Simulation summary

[DFT-HSE06] TiCa₂GeO₆ (P4/mmm): calculated smallest direct gap = 4.35 eV, calculated band gap including spin-orbit coupling = 4.22 eV
[DFT-r2SCAN] C15 TaV2 (Fd-3m), -3% uniaxial strain along [110]: minimum optical phonon frequency ω_min at the Γ point (imaginary modes negative) = 156.2 cm^-1
[r²SCAN+rVV10] C₄H₇CdN₃O₆S (P1̄): G = 9.8 GPa, elastic modulus = 26.2 GPa, Poisson ratio = 0.33, density = 2.47 g/cm^3, bulk modulus under hydrostatic loading = 24.7 GPa, universal anisotropic index = 2.9
[phonons alone in r²SCAN, at 300 K] Pt2Ga3 (P-3m1): r2SCAN electron mean free path at 300 K = 7.8 nm